DFT results

CaCdSn2As4 in #82 by TASK -> calculated energy gap 1.06 eV
LiBa4CuO4(CO3)2 in #121 by r2SCAN -> band gap pressure coefficient 19.1 meV/GPa, calculated band-gap deformation potential dE_g/d ln V -1.47 eV, calculated a_V (lowest direct gap) -1.60 eV, incompressibility K 76.8 GPa
SiO2 in #229 by DD-r²SCANH -> calculated energy gap 11.08 eV; vs observed: SiO2 (α-quartz, P3121): band gap 8.9 eV
Zr5Si2Bi2 in #64, (100) facet by r2SCAN -> surface energy per unit area 0.60 J/m^2